Computed values

| Formula | Symmetry | Method | Result |
|---|---|---|---|
| Ba-Cu-Sn compound BaCuSn<sub>2</sub> | No. 63 | PBEsol + spin-orbit coupling | superconducting gap 0.073 meV; London penetration depth 62 nm; coherence length 1200 nm; Sommerfeld coefficient with phonon enhancement 5.7 mJ/(K² mol of formula units); states of both spins at Fermi level 0.41 per eV per atom; plasma energy 3.8 eV |
| palladium silicide (Pd<sub>5</sub>Si<sub>2</sub>) | No. 15 | DFT (r2SCAN) | superconducting gap 0.018 meV; London penetration depth 60 nm; coherence length 4300 nm; Sommerfeld coefficient with phonon enhancement 7.1 mJ/(K² mol of formula units); states of both spins at Fermi level 0.31 per eV per atom; plasma energy 3.9 eV |
| Y-Mg-Zr-Au compound YMg<sub>2</sub>ZrAu<sub>4</sub> | No. 123 | PBEsol + spin-orbit coupling | superconducting gap 0.33 meV; gap spread 50 %; London penetration depth 54 nm; coherence length 200 nm; Sommerfeld coefficient with phonon enhancement 19 mJ/(K² mol of formula units); states of both spins at Fermi level 0.57 per eV per atom |
| Ti<sub>6</sub>ON<sub>2</sub> | No. 162 | DFT (r2SCAN) | superconducting gap 0.14 meV; London penetration depth 77 nm; coherence length 290 nm; Sommerfeld coefficient with phonon enhancement 18 mJ/(K² mol of formula units); states of both spins at Fermi level 0.59 per eV per atom; plasma energy 3.1 eV |
| scandium monogermanide | No. 141 | DFT (r2SCAN) | superconducting gap 0.076 meV; London penetration depth 80 nm; coherence length 560 nm; Sommerfeld coefficient with phonon enhancement 5.1 mJ/(K² mol of formula units); states of both spins at Fermi level 0.76 per eV per atom; plasma energy 3.0 eV |
| Li-Cd-Sn compound Li<sub>2</sub>CdSn | No. 225 | DFT (r2SCAN) | superconducting gap 0.49 meV; gap spread 52 %; London penetration depth 42 nm; coherence length 230 nm; Sommerfeld coefficient with phonon enhancement 5.1 mJ/(K² mol of formula units); states of both spins at Fermi level 0.28 per eV per atom |
| La-Mg-Pt-Cu compound La<sub>3</sub>Mg<sub>3</sub>Pt<sub>2</sub>Cu | No. 189 | PBEsol + spin-orbit coupling | superconducting gap 0.10 meV; London penetration depth 78 nm; coherence length 450 nm; Sommerfeld coefficient with phonon enhancement 25 mJ/(K² mol of formula units); states of both spins at Fermi level 0.79 per eV per atom; plasma energy 3.1 eV |